Q: What does GGA-PBEsol give for Ge2TiO6 [I4/mmm]?
A: The cell volume is 163.9 Å³ and the number of formula units Z is 2.